DFT results

r²SCAN+rVV10 gives Pb2PdI6 (space group P2_1/c, No. 14) a cell volume of 650.2 Å³ and a number of atoms in the cell of 18.
HSE06 gives Au4Ag2Sn3 (space group C2/m, No. 12) a cell volume (18 atoms) of 364.7 Å³.
PBEsol predicts that KNaLiVS4 (space group I-4) has a cell volume (Z = 2) of 374.0 Å³.
PBE gives Os4GeSi3 (space group R3, No. 146) a cell volume (hexagonal axes) of 338.6 Å³ and a number of formula units Z of 3.
WC predicts that ordered In0.75Al0.25N (space group R3m, No. 160) has a cell volume (hexagonal axes) of 346.8 Å³ and a number of atoms in the cell of 24.
HISS predicts that Ag2CdGeS3Se (space group Cm, No. 8) has a cell volume of 379.8 Å³ and a number of formula units Z of 2.
LDA predicts that GeSc2S4 (space group I-4m2, No. 119) has a cell volume of 270.0 Å³, a number of formula units Z of 2 and a volume per atom of 19.28 Å³.
PBEsol predicts that RuCoAl2 (space group Fm-3m, No. 225) has a cell volume (16 atoms) of 196.3 Å³.
PET-OMAD-S (machine-learned potential) gives MgYAu2 (space group P4/mmm, No. 123) a cell volume of 79.46 Å³, a number of formula units Z of 1 and a volume per atom of 19.87 Å³.
r²SCAN predicts that AgTiO3 (space group Im-3, No. 204) has a cell volume of 433.2 Å³, a number of formula units Z of 8 and a volume per atom of 10.83 Å³.
PBE gives HTT La2NiO4 a cell volume of 203.8 Å³ and a number of formula units Z of 2.
PBEsol predicts that Ga2AsBi (space group I-42d, No. 122) has a cell volume (16 atoms) of 428.4 Å³ and a volume per atom of 26.77 Å³.
rVV10 predicts that NbRh2Fe (space group P4/mmm, No. 123) has a cell volume of 60.46 Å³, a number of formula units Z of 1 and a volume per atom of 15.12 Å³.
r²SCAN+rVV10 predicts that PbHo3Te2 (space group Immm, No. 71) has a cell volume of 346.7 Å³, a number of formula units Z of 2 and a volume per atom of 28.89 Å³.
r²SCAN+rVV10 predicts that RuI2Br (space group Amm2, No. 38) has a cell volume (16 atoms) of 494.6 Å³ and a volume per atom of 30.91 Å³.
LDA gives Pb3SnHgSe5 (space group R3m) a cell volume (hexagonal axes) of 791.1 Å³ and a number of formula units Z of 3.